Computed values

| Crystal | Space group | Functional | Remark | Result |
|---|---|---|---|---|
| orthorhombic KPt2Th | Pmmn | r2SCAN meta-GGA | - | cell volume V 215.8 Å³; number of atoms in the cell 8; volume per atom 26.98 Å³ |
| monoclinic In3LaSe6Y2 | C2/m | optPBE-vdW | - | cell volume V (Z = 2) 730.0 Å³ |
| monoclinic O2PbZn | P21/m | DFT (PBEsol) | - | cell volume V 132.3 Å³; number of atoms in the cell 8 |
| hexagonal ordered ScTe0.5S0.5 | P63/mmc | r2SCAN meta-GGA | - | cell volume V 168.2 Å³; number of atoms in the cell 8 |
| tetragonal HfMg3Ni4 | P4/mmm | r2SCAN meta-GGA | - | cell volume V 115.6 Å³; number of atoms in the cell 8 |
| cubic Na2NbO6V | Fm-3m | rSCAN | - | cell volume V 455.5 Å³; number of atoms in the cell 40 |
| cubic Co4MoZr | F-43m | r²SCAN+rVV10 | - | cell volume V (Z = 4) 298.5 Å³ |
| hexagonal As4K6Ru | P63mc | r2SCAN meta-GGA | - | cell volume V (Z = 2) 736.1 Å³ |
| Ca3MgZn3 | P21/m | r2SCAN meta-GGA | - | cell volume V 381.2 Å³; number of formula units Z 2 |
| tetragonal Pd5TeY | P4/mmm | r2SCAN meta-GGA | - | cell volume V (7 atoms) 128.5 Å³ |
| monoclinic As2Be4PRb | C2/m | TM | - | cell volume V (16 atoms) 268.6 Å³ |
| HfZn3 | P63/mmc | r2SCAN meta-GGA | - | cell volume V 125.1 Å³; number of formula units Z 2 |
| CdIn2O4 | P4122 | r2SCAN meta-GGA | - | cell volume V (Z = 4) 386.1 Å³ |
| antiperovskite InNTi3 | - | r2SCAN meta-GGA | - | cell volume V 73.41 Å³; number of atoms in the cell 5 |
| Mn3Si | Fm-3m | MACE-MPA-0 (machine-learned potential) | - | cell volume V 174.1 Å³; number of formula units Z 4 |
| orthorhombic Si4VW3 | Pmmm | r2SCAN meta-GGA | - | cell volume V (Z = 1) 111.2 Å³ |
| Tl2Se | P63/mmc | r²SCAN+rVV10 | - | cell volume V 191.5 Å³; number of formula units Z 2 |
| orthorhombic HfPtSi | Pnma | DFT (PBEsol) | - | cell volume V (12 atoms) 189.0 Å³; volume per atom 15.75 Å³ |
| tetragonal Ge2PdZr | P4/nmm | r2SCAN meta-GGA | - | cell volume V 138.8 Å³; number of formula units Z 2 |
| tetragonal O4PY | - | DFT (PBEsol) | - | cell volume V (24 atoms) 284.6 Å³; volume per atom 11.86 Å³ |
| hexagonal GaPtV | P63/mmc | rMS-RPBEl | not the ground state; doubtful | cell volume V (6 atoms) 85.98 Å³; volume per atom 14.33 Å³ |
| tetragonal MgRhZr | P4/nmm | DFT (PBEsol) | - | cell volume V 107.2 Å³; number of formula units Z 2; volume per atom 17.87 Å³ |
| tetragonal F5FeTl2 | P4/mmm | PET-OMat-S (machine-learned potential) | - | cell volume V (Z = 1) 161.7 Å³; volume per atom 20.22 Å³ |
| monoclinic O6Ti2W | C2 | DFT (PBEsol) | - | cell volume V (Z = 2) 373.8 Å³ |